Q: What does r2SCAN+rVV10 shifted to the HSE06 gap give for PbCsBrCl2 (P4/mbm)?
A: The real part of the refractive index at 589 nm with the electric field perpendicular to c is 1.99 and the n (E ∥ c, λ = 589 nm) is 2.25.

Q: What does r2SCAN+rVV10 shifted to the HSE06 gap give for Y3SmTl4S8 (R-3m)?
A: The real part of the refractive index at 589 nm with the electric field perpendicular to c is 2.71 and the n (E ∥ c, λ = 589 nm) is 2.81.

Q: What does r2SCAN shifted to the HSE06 gap give for Cs2RhCl2F4 (I4/mmm)?
A: The real part of the refractive index at 589 nm with the electric field perpendicular to c is 1.70 and the n (E ∥ c, λ = 589 nm) is 1.88.

Measurements on NaClO4 (orthorhombic, Cmcm) find a refractive index of 1.4617 (at 589 nm). Measurements on NaClO4 (phase not stated) find a refractive index of 1.4617 (at 589 nm, orthorhombic, single index listed).
Q: What does r2SCAN shifted to the HSE06 gap give for NaClO4 (Pnma)?
A: The refractive index along the a axis at 589 nm is 1.58, the refractive index for 589 nm light polarised parallel to the b-axis is 1.58 and the n (E ∥ c, λ = 589 nm) is 1.57.

Q: What does r2SCAN shifted to the HSE06 gap give for Th2AcGeN5 (I4/mcm)?
A: The real part of the refractive index at 589 nm with the electric field perpendicular to c is 2.83 and the n (E ∥ c, λ = 589 nm) is 2.78.

Task: estimate the r2SCAN shifted to the HSE06 gap result for TaLa2O4Cl3 (Pmmn).
Answer: refractive index along the a axis at 589 nm 2.04, refractive index for 589 nm light polarised parallel to the b-axis 1.98 and n (E ∥ c, λ = 589 nm) 1.99

Task: estimate the r2SCAN+rVV10 shifted to the HSE06 gap result for Ag2CaSiTe4 (I-42m).
Answer: real part of the refractive index at 589 nm with the electric field perpendicular to c 3.19 and n (E ∥ c, λ = 589 nm) 3.24

Task: estimate the r2SCAN+U shifted to the HSE06 gap result for Fe2ZrF8 (C2/m).
Answer: n (λ = 589 nm, E at 7° to c) 1.54, refractive index at 589 nm for light polarized almost perpendicular to the bc plane 1.57 and refractive index for 589 nm light polarised parallel to the b-axis 1.58

Q: What does r2SCAN+rVV10 shifted to the HSE06 gap give for Sc(OH)Br2·5H2O (P-1)?
A: The n(589 nm) at 16° from the a axis is 1.60, the refractive index at 589 nm in a direction 44° from the b axis is 1.63 and the refractive index at 589 nm in a direction 46° from the b axis is 1.68.

Task: estimate the r2SCAN shifted to the HSE06 gap result for Pm6TeO12 (R-3).
Answer: real part of the refractive index at 589 nm with the electric field perpendicular to c 1.99 and n (E ∥ c, λ = 589 nm) 1.98

Q: What does r2SCAN shifted to the HSE06 gap give for Ba3Mg2Cu2P4 (P-3m1)?
A: The real part of the refractive index at 589 nm with the electric field perpendicular to c is 4.04 and the n (E ∥ c, λ = 589 nm) is 3.43.

Q: What does r2SCAN shifted to the HSE06 gap+SOC give for PbAlBaH (P3m1)?
A: The real part of the refractive index at 589 nm with the electric field perpendicular to c is 4.55 and the n (E ∥ c, λ = 589 nm) is 4.05.